Q: What does r²SCAN+U give for Ba2LaCr2TaO8 (No. 123)?
A: The G-modulus is 93.2 GPa, the E is 228 GPa, the Poisson's ratio (μ) is 0.22, the volumetric mass density is 7.17 g/cm³, the K is 131 GPa and the universal anisotropic index is 0.43.

Q: What does r²SCAN+rVV10 give for ThTa2O7 (No. 74)?
A: The G-modulus is 104 GPa and the E is 257 GPa.

Q: What does r²SCAN+rVV10 give for Mg3SnO2(PO4)2 (No. 14)?
A: The G-modulus is 58 GPa and the E is 149 GPa.

Q: What does r²SCAN+rVV10 give for LaPS4 (No. 11)?
A: The G-modulus is 10.7 GPa, the E is 27.9 GPa, the Poisson's ratio (μ) is 0.30, the volumetric mass density is 3.29 g/cm³, the K is 18.4 GPa and the universal anisotropic index is 2.6.

Task: estimate the r²SCAN+U result for Fe8Ti3O18 (No. 12).
Answer: G-modulus 47 GPa and E 124 GPa

Task: estimate the r²SCAN result for KCd(OCN)3 (No. 62).
Answer: G-modulus 6.7 GPa, E 18.6 GPa, Poisson's ratio (μ) 0.39, volumetric mass density 2.73 g/cm³, K 27.6 GPa and universal anisotropic index 3.8
When it is measured, the density is 2.65 g/cm³.